compound & space group & functional & result \\
\hline
PbY2O2 & I4/mmm & DFT (r2SCAN) & unscreened plasma energy of free electrons 4.93 eV; least unscreened plasma energy over polarisations 0.52 eV; lowest plasmon 2.31 eV; width of clear window above plasmon 0.29 eV; sunlight absorbed by an opaque piece 44 % \\
Y-Pt-Zn-Ga compound YPt2ZnGa & I-4m2 & DFT (r2SCAN) & unscreened plasma energy of free electrons 5.66 eV; least unscreened plasma energy over polarisations 5.07 eV; lowest plasmon 13.54 eV; plasmonic quality −ε1/ε2 at 633 nm 0.83; sunlight absorbed by an opaque piece 33 %; daylight through a 10 nm film 44 % \\